Calculated properties

| compound | space group | lab value | functional | remark | magnetocrystalline anisotropy (positive for an easy axis) [meV/atom] | magnetocrystalline anisotropy per volume (positive for an easy axis) [MJ/m³] |
|---|---|---|---|---|---|---|
| Pt<sub>3</sub>Co | Cmmm, orthorhombic | Pt3Co (phase not stated): magnetic anisotropy constant = 0.38 MJ/m³ (uniaxial perpendicular Ku, polycrystalline MBE film grown on silica at 300 C) | PBEsol | doubtful | 0.044 | 0.502 |